Within the study of a defect (r2SCAN, against HSE06's band edges), potassium incorporated on the strontium sublattice (K_Sr) in P6 Sn2 Sr5 (space group Pbam, No. 55) is found to have a mid-gap defect formation energy in the most favourable chemical-potential limit of 0.70 eV. The nitrogen interstitial (Nᵢ) in As2 Se1 Te2 (space group R-3m, No. 166) was studied in the study of a defect (r2SCAN+rVV10, against HSE06's band edges), where its mid-gap defect formation energy in the most favourable chemical-potential limit equals 2.96 eV and its ΔEf of the interstitial (EF at mid-gap, μ of the pure element) equals 1.93 eV. The copper interstitial (Cuᵢ) in Ge1 Si3 (space group P-4m2, No. 115) was studied in the study of a defect (r2SCAN, against HSE06's band edges), where its mid-gap defect formation energy in the most favourable chemical-potential limit equals 1.60 eV and its ΔEf of the interstitial (EF at mid-gap, μ of the pure element) equals 1.50 eV. Within the study of a defect (r2SCAN, against HSE06's band edges), the oxygen interstitial (Oᵢ) in Cd1 S4 Zn3 (space group P-43m, No. 215) is found to have a mid-gap defect formation energy in the most favourable chemical-potential limit of 1.96 eV and a ΔEf of the interstitial (EF at mid-gap, μ of the pure element) of 0.06 eV.